DFT results

* monoclinic SrCF (#12), electrons as charge carriers: HSE06 with spin–orbit coupling S at carrier concentration 1e+18 cm⁻³ and T = 300 K -558 uV/K, S at carrier concentration 1e+19 cm⁻³ and T = 300 K -361 uV/K, S at carrier concentration 1e+20 cm⁻³ and T = 300 K -176 uV/K, S at carrier concentration 1e+21 cm⁻³ and T = 300 K -56 uV/K
* orthorhombic ZnMgRbF₆ (#74): DFT-r2SCAN magnetization 0.088 T, spin polarization at the Fermi level -100 %